{"formula": "orthorhombic AgAsClIn", "sg": "I212121, orthorhombic", "xc": "PBE", "unit cell volume (Z = 4) [Å³]": 476.8}
{"formula": "monoclinic Hf4In5Pt2", "sg": "P2/m, monoclinic", "xc": "r2SCAN", "unit cell volume [Å³]": 231.8, "number of formula units Z": 1, "volume per atom [Å³]": 21.07}
{"formula": "orthorhombic BaCaCdS3", "sg": "Cmcm, orthorhombic", "xc": "SevenNet-l3i5 (machine-learned potential)", "unit cell volume [Å³]": 640.2, "number of atoms in the cell": 24, "volume per atom [Å³]": 26.68}
{"formula": "tetragonal Ge2N4SiTi", "sg": "I-4, tetragonal", "xc": "r2SCAN", "unit cell volume (Z = 2) [Å³]": 211.3}